First-principles data

At the r2SCAN meta-GGA level, Ga8C in C2/c shows a unit cell volume (144 atoms) of 2730 Å³.
According to r2SCAN+rVV10, Zr$_2$CsP$_3$ in P$\bar{3}$m1, #164 has a unit cell volume (Z = 1) of 142.8 Å³.